Within r²SCAN, Ga5Al2PAs6 in R3m is found to have a conventional cell volume (hexagonal axes) of 941.8 Å³ and a number of atoms in the cell of 42.
Within HSE12s, CoCu7 in No. 69 is found to have a cell volume V of 393.5 Å³ and a number of formula units Z of 4.
Within r2SCAN+U, Li3Fe2(PO4)2F2 in No. 2 is found to have a unit cell volume (17 atoms) of 177.0 Å³.
Co6Ni16Si7 in No. 139 was studied in r²SCAN, where its unit cell volume equals 649.6 Å³ and its number of formula units Z equals 2.
Within PET-MAD-S 1.6 (machine-learned potential), RuTi3CN in No. 38 is found to have a unit cell volume of 145.1 Å³ and a number of atoms in the cell of 12.
LaYSe2 in No. 123 was studied in vdW-DF, where its conventional cell volume (4 atoms) equals 111.8 Å³.
Within AM05, rock-salt LaO in Fm-3m is found to have a unit cell volume of 132.3 Å³ and a number of atoms in the cell of 8.
Within MACE-MPA-0 (machine-learned potential), Cr2B3 in No. 63 is found to have a conventional cell volume of 155.6 Å³ and a number of formula units Z of 4.
Within GGA-PBEsol, Ba2ZrTiS6 in Fm-3m is found to have a conventional cell volume of 920.5 Å³ and a number of atoms in the cell of 40.
Within HSE06+D3, In3GaTeSe3 in No. 6 is found to have a unit cell volume of 486.6 Å³ and a number of atoms in the cell of 16.
Within r²SCAN, β-GeS2 is found to have a unit cell volume (Z = 16) of 1346 Å³ and a volume per atom of 28.04 Å³.
Mn4CrS5 in I-4 was studied in r2SCAN+rVV10, where its volume of the unit cell equals 412.0 Å³, its number of atoms in the cell equals 20 and its volume per atom equals 20.60 Å³.
ScMoGe in I4/mmm was studied in r²SCAN, where its volume of the conventional unit cell equals 211.7 Å³ and its number of formula units Z equals 4.
Within r2SCAN+rVV10, SrMn2As2 in No. 139 is found to have a unit-cell volume (Z = 2) of 214.2 Å³.
Within MACE-MPA-0 (machine-learned potential), TaMoN2 in No. 164 is found to have a unit cell volume of 42.09 Å³ and a number of atoms in the cell of 4.
PtAu4Mg4 in I4/mmm was studied in EAM (force field) (remark: doubtful: it relaxed to a cell whose proportions differ from the given one's by over 8%), where its conventional cell volume (Z = 2) equals 328.5 Å³.
Sn3Si7 in I-4m2 was studied in GFN1-xTB (tight binding), where its unit cell volume equals 499.0 Å³ and its number of formula units Z equals 2.
Within SevenNet-l3i5 (machine-learned potential), InScN2 in No. 156 is found to have a unit-cell volume of 239.5 Å³ and a number of atoms in the cell of 16.
Within PET-OMAD-S (machine-learned potential), SrYZn in I4/mmm is found to have a cell volume V (Z = 4) of 369.4 Å³ and a volume per atom of 30.78 Å³.
Within GGA-PBEsol, chalcopyrite BeCN2 in I-42d is found to have a unit cell volume of 97.39 Å³ and a number of formula units Z of 4.
AuIn2Se in Cmc21 was studied in r2SCAN+rVV10, where its volume of the conventional unit cell equals 410.7 Å³, its number of atoms in the cell equals 16 and its volume per atom equals 25.67 Å³.
NaLaHf2O6 in No. 123 was studied in GGA-PBE, where its volume of the conventional unit cell (Z = 1) equals 140.0 Å³.
Within PET-OMAD-S+D3(BJ) (machine-learned potential), Te2As2S in No. 12 is found to have a unit-cell volume of 231.6 Å³ and a number of formula units Z of 2.
Sb6S4Se2Te3 in No. 8 was studied in rVV10, where its volume of the conventional unit cell equals 869.3 Å³, its number of formula units Z equals 2 and its volume per atom equals 28.98 Å³.